C13H15IO4 (space group P1)
functional: r2SCAN meta-GGA
non-SOC r2SCAN band gap: 3.85 eV

V2S3 (space group P-1)
functional: r2SCAN meta-GGA
⟨q_Bader⟩(V): 1.51 e
⟨q_Bader⟩(S): -1.01 e

AgAuZrHf (space group P4mm), (110) face, 12.2 Å slab
functional: SCAN+rVV10
electronic density of states near the Fermi level (within about 0.2 eV): 0.614 states/eV per atom

Bi2CuRuO6 (space group R3), 6 GPa
functional: PET-OMat-S (machine-learned potential)
remark: not the ground state
lowest zone-center optical phonon frequency (negative if imaginary): 87.04 cm-1